compound, symmetry, method, result
Cs2PbF2Br4, I4/mmm, PBEsol+D3, cell volume V (18 atoms) 574.0 Å³
NbLiK2O4, #29, r2SCAN, cell volume V 1040 Å³; number of atoms in the cell 64; volume per atom 16.25 Å³
rock salt CsCl, -, LAK, cell volume V 337.7 Å³; number of formula units Z 4
HgMgTeSe, #25, HSE06, cell volume V 124.3 Å³; number of atoms in the cell 4
BiYO2Br2, #99, r2SCAN, cell volume V (Z = 1) 128.3 Å³
BiIrS, #198, PBEsol, cell volume V (12 atoms) 230.7 Å³; volume per atom 19.22 Å³
CaSbAsO6, P-31c, r2SCAN, cell volume V (Z = 2) 223.6 Å³
AuPdSi2, Cmcm, optB88-vdW, cell volume V 267.2 Å³; number of formula units Z 4